Calculated properties

When RbScTiO4 (I4mm, No. 107) is calculated with r2SCAN, the conventional cell volume (14 atoms) is 212.6 Å³ and the volume per atom is 15.19 Å³.

We ran r2SCAN on CsRbCa2Sb2 (P4mm, No. 99) and found that its conventional cell volume is 256.0 Å³ and its number of formula units Z is 1.

We ran LDA on Sc3Ir4Zn (P4/mmm) and found that its conventional cell volume (Z = 1) is 120.6 Å³ and its volume per atom is 15.07 Å³.

When orthorhombic FeGaO3 (Pna2_1, No. 33) is calculated with r2SCAN, the conventional cell volume (40 atoms) is 415.6 Å³ and the volume per atom is 10.39 Å³.

When CSi7 (R3m) is calculated with r2SCAN, the conventional cell volume (hexagonal axes, Z = 3) is 424.4 Å³ and the volume per atom is 17.69 Å³.

We ran PBEsol on Sc2In2YN5 (R-3m) and found that its conventional cell volume (hexagonal axes) is 369.9 Å³, its number of atoms in the cell is 30 and its volume per atom is 12.33 Å³.

We ran PET-OMat-S (machine-learned potential) on Co2LiSn (Fm-3m) and found that its conventional cell volume is 210.4 Å³ and its number of formula units Z is 4.

We ran PBEsol on PbNb2S6 (P-31m) and found that its conventional cell volume is 206.4 Å³ and its number of formula units Z is 1.

We ran PBE on La2MgFeO6 (P2_1/c, No. 14) and found that its conventional cell volume is 247.4 Å³, its number of formula units Z is 2 and its volume per atom is 12.37 Å³.

When Sr2HfSnO6 (C2/m) is calculated with PBEsol, the conventional cell volume (20 atoms) is 267.2 Å³.

We ran r²SCAN+rVV10 on NaBiSnCl6 (P-31c) and found that its conventional cell volume (Z = 2) is 508.7 Å³.

When CaCoF5 (C2/m) is calculated with PBEsol, the conventional cell volume (14 atoms) is 202.8 Å³.

When YAg2In2 (I4/mmm) is calculated with PBEsol, the conventional cell volume (Z = 2) is 223.4 Å³.

We ran HSE06 on Y3Ru2Au (P4/mmm, No. 123) and found that its conventional cell volume is 123.8 Å³ and its number of formula units Z is 1.

When AlIn3P4 (Pm-3m) is calculated with HSE06, the conventional cell volume is 156.5 Å³ and the number of formula units Z is 1.

When EuNi2Au4 (C2/c) is calculated with PBE+U, the conventional cell volume is 506.5 Å³ and the number of atoms in the cell is 28.